With DFT-PBE, we obtain for YSc2O4 (Cmcm, #63) a total spin moment of 0.00 μB per formula unit.
With DFT-PBE, we obtain for Ta3Co (I-42m, #121) a magnetic moment per formula unit of 0.00 μB.
With r²SCAN+rVV10, we obtain for KLaIn2Pb2 (I4/mmm, #139) a magnetic moment of 0.00 μB per formula unit.
Calculations on Na2Mn5As4 (R-3m, #166) with DFT-r2SCAN (remark: the magnetic order is undecided) yield a magnetic moment of 5.00 μB per formula unit.
With BEEF-vdW, we obtain for HgMnF6 (C2/m, #12) (remark: another spin order may be lower) a total spin moment per formula unit of 3.00 μB.
Calculations on Ba2PdGeO6 (Fm-3m, #225) with r²SCAN+rVV10 yield a magnetic moment of 0.00 μB/formula unit.
With DFT-PBE, we obtain for Cr2PtZn (P4/mmm) a net moment per formula unit of 0.00 μB.
Calculations on MgHf3C2N2 (R-3m, #166) with DFT-r2SCAN yield a total magnetic moment of 0.00 μB/formula unit.
Calculations on V2O3F (Amm2, #38) with PBE+U yield a net magnetic moment of 3.0 μB per formula unit.
Calculations on K2WBr4Cl2 (C2/m, #12) with r²SCAN+U+rVV10 yield a M_tot per f.u. of 0.00 μB.
Calculations on Zn5I2O12 (Pn-3) with DFT-r2SCAN yield a magnetic moment of 0.00 μB/formula unit.
Calculations on CuPI5 (P21, #4) with HSE06+D3 yield a magnetic moment per formula unit of 0.00 μB.
Calculations on Hf2Cr3N5 (I4/mmm, #139) with rSCAN (remark: not the ground state) yield a total spin moment of 8.53 μB/formula unit.
Calculations on VFe4Co (P3m1, #156) with DFT-r2SCAN yield a magnetic moment of 10.00 μB/formula unit.
With DFT-r2SCAN, we obtain for Co7Ga3 (C2/m, #12) a total magnetic moment of 10.79 μB/formula unit.
Calculations on LiSc2NbO6 (Pmn21, #31) with DFT-r2SCAN yield a total spin moment of 0.00 μB per formula unit.
Calculations on Ta3Nb3Sn2 (Amm2, #38) with DFT-r2SCAN yield a magnetic moment of 0.00 μB/formula unit.
With DFT-PBE, we obtain for MnSeTe (P21/c, #14) (remark: another spin order may be lower) a magnetic moment of 0.97 μB per formula unit.
With r²SCAN+rVV10, we obtain for InGeTe2 (R-3m) a M_tot per f.u. of 0.00 μB.
With r²SCAN+U, we obtain for Sr2Mn3O8 (C2/m, #12) a magnetic moment of 0.00 μB/formula unit.
With optPBE-vdW, we obtain for Hf2TaTiO8 (C222) (remark: another spin order may be lower) a total spin moment of 0.98 μB per formula unit.
Calculations on MgErIr4 (F-43m, #216) with HSE12s (remark: another spin order may be lower) yield a magnetic moment of 2.41 μB per formula unit.
With DFT-HSE06, we obtain for Cs2AgNiF6 (P4/mmm, #123) a total magnetic moment of 0.00 μB/formula unit.
Calculations on InAl3N4 (Cm, #8) with DFT-r2SCAN yield a net magnetic moment of 0.00 μB per formula unit.
With DFT-HSE06, we obtain for LaMnPdSb2 (P4/nmm, #129) (remark: another spin order may be lower) a total magnetic moment per formula unit of 4.05 μB.
Calculations on Ba2TiReO6 (P4/mmm, #123) with DFT-r2SCAN yield a net moment per formula unit of 0.00 μB.
With DFT-r2SCAN, we obtain for AlHF2 (P-1, #2) a net moment per formula unit of 0.00 μB.
Calculations on Ba2FeTiO6 (R3m, #160) with DFT-r2SCAN yield a magnetic moment of 0.00 μB/formula unit.
Calculations on FeB-type YPt with DFT-PBEsol yield a total spin moment of 0.00 μB per formula unit.
With DFT-r2SCAN, we obtain for Sc4Zr2SiN8 (C2/m, #12) a net moment per formula unit of 0.00 μB.
Calculations on Gd2RhSi3 (P6/mmm, #191) with DFT-r2SCAN yield a total spin moment per formula unit of 7.3 μB.
Calculations on CoNi5 (Cmmm, #65) with r²SCAN+rVV10 yield a net magnetic moment of 5.59 μB per formula unit.